First-principles data

[hybrid DFT (HSE06)] AgMgInSe3 [Cm]: κ_lat (a axis, 300 K, HSE06 BTE) = 1.88 W/mK, lattice contribution to the thermal conductivity along b at 300 K (Boltzmann transport, HSE06 hybrid functional) = 2.24 W/mK, HSE06 κph(300 K) along the crystallographic c axis from the Peierls–Boltzmann equation = 1.77 W/mK, Λ at κ_cum/κL = 0.5 (HSE06 phonon BTE, 300 K) = 85.9 nm, HSE06-BTE average κ_lat at 300 K with no isotope scattering = 1.98 W/mK, HSE06-BTE ratio of four-phonon to total scattering for heat-conducting modes at T = 300 K = 28.4 %